First-principles data

ScBeAl (space group Cmcm)
functional: GGA-PBE
unit-cell volume: 374.9 Å³
number of formula units Z: 8